Simulation summary

Crystal, Space group, Functional, Remark, Result
Mg2SeS, No. 123, r²SCAN+rVV10, -, magnetic moment 0.00 μB per formula unit
BaTe2, I4/mcm, r²SCAN, -, magnetic moment 0.00 μB per formula unit
WCr5, No. 65, r²SCAN, -, net moment 0.11 μB/formula unit
NdPd3H4, No. 113, r²SCAN+rVV10, 4f moments left out, total spin moment per formula unit 0.00 μB
BaFe2HfO6, No. 146, LDA+U, -, total spin moment 0.00 μB per formula unit
Mg2IrAg, F-43m, r²SCAN, -, net magnetic moment 0.00 μB per formula unit
Li2MgPd, Fm-3m, r²SCAN, -, total spin moment 0.00 μB per formula unit
LiAc2Rh3, R-3m, r²SCAN, -, net moment 0.00 μB per formula unit
Ba2BiCoO5, No. 2, r²SCAN+U, -, net magnetic moment 0.00 μB per formula unit
BaMnP2Se8, No. 147, r²SCAN+rVV10, -, magnetic moment 3.0 μB/formula unit
Mn2PtNi5, No. 123, r²SCAN, another spin order may be lower, total magnetic moment 10.82 μB per formula unit
K5BaTaP4, No. 9, HSE06, -, magnetic moment 0.00 μB/formula unit